Computed values

| compound | space group | method | volume of the unit cell [Å³] | number of atoms in the cell |
|---|---|---|---|---|
| Cd3S2Te | P3m1 | Stillinger-Weber (force field) | 165.6 | 6 |